Formula & Space group & Method & Result \\
\hline
LuAgO2 & P63/mmc & mBEEF & cell volume (Z = 2) 126.2 Å³ \\
CaCu2Zn3 & #191 & PET-OMAD-S (machine-learned potential) & cell volume 93.93 Å³; number of formula units Z 1; volume per atom 15.65 Å³ \\
Cu2GaSbSe4 & I-42m & LDA & cell volume 369.3 Å³; number of formula units Z 2 \\
PrCoSi & #129 & r²SCAN & cell volume 116.9 Å³; number of atoms in the cell 6 \\
Al6PN5 & P31m & PBEsol & cell volume 140.6 Å³; number of formula units Z 1 \\
Ti3Pd & #221 & PBE & cell volume (4 atoms) 66.04 Å³ \\
HgZnSn2Sb4 & #82 & r²SCAN+rVV10 & cell volume (16 atoms) 524.0 Å³; volume per atom 32.75 Å³ \\
VCo5Pt6 & #71 & r²SCAN & cell volume 324.5 Å³; number of atoms in the cell 24; volume per atom 13.52 Å³ \\